Simulation summary

With HSE06, we obtain for TaW$_3$Nb [Fmm2, #42] a conventional cell volume of 329.7 Å³ and a number of atoms in the cell of 20.
With MS-PBEl, we obtain for Sr$_2$CaInN [P4/mmm, #123] a conventional cell volume (5 atoms) of 143.1 Å³.
Calculations on KLaHf$_2$Se$_6$ [P4/mmm, #123] with r²SCAN yield a conventional cell volume of 278.1 Å³ and a number of atoms in the cell of 10.
With BLYP, we obtain for LiPd$_2$Sn [Fm$\bar{3}$m, #225] a conventional cell volume (16 atoms) of 275.5 Å³ and a volume per atom of 17.22 Å³.